First-principles data

r2SCAN+rVV10 run on C2H6Cd (P21/c) finished: conduction-band effective mass = 1.70 m_e